DFT results

We ran SevenNet-l3i5 (machine-learned potential) on Hf5CoZn4 [P4/mmm] (remark: doubtful: it relaxed to a cell whose proportions differ from the given one's by over 8%) and found that its min. optical phonon freq. at Γ (imag. as negative) is 26.12 cm-1.